Simulation summary

ScRh2Cu (P4/mmm)
functional: r2SCAN+rVV10
unit cell volume: 56.76 Å³
number of atoms in the cell: 4

InGa2B2Sb5 (R3m, #160)
functional: DFT-PBEsol
unit cell volume (hexagonal axes, Z = 3): 753.4 Å³

ZnBi2SnO6 (R3, #146)
functional: MACE-MPA-0 (machine-learned potential)
unit cell volume (hexagonal axes, Z = 3): 420.6 Å³
volume per atom: 14.02 Å³

CuAuGa2Al2 (R-3m)
functional: DFT-r2SCAN
unit cell volume (hexagonal axes): 305.3 Å³
number of atoms in the cell: 18

Y3Ir2PtSn3 (P-62m, #189)
functional: DFT-r2SCAN
unit cell volume: 191.2 Å³
number of atoms in the cell: 9
volume per atom: 21.25 Å³

BiGeTe3 (P-31c, #163)
functional: r2SCAN+rVV10
unit cell volume: 678.2 Å³
number of formula units Z: 4

CaCo2P2 (I4/mmm)
functional: DFT-PBE
unit cell volume: 142.3 Å³
number of formula units Z: 2

LuAgI4 (P2/c)
functional: DFT-HSE06
unit cell volume (Z = 2): 536.9 Å³

MgAu2CoC (P4/mmm, #123)
functional: SevenNet-l3i5 (machine-learned potential)
unit cell volume: 71.43 Å³
number of atoms in the cell: 5

GaSiP (R3m, #160)
functional: DFT-PBEsol
unit cell volume (hexagonal axes, Z = 6): 361.2 Å³
volume per atom: 20.07 Å³

Mo3S5Te (P3m1, #156)
functional: rVV10
unit cell volume (9 atoms): 176.3 Å³

Ba5Pt2O9 (P321, #150)
functional: DFT-HSE06
unit cell volume: 798.2 Å³
number of formula units Z: 3
volume per atom: 16.63 Å³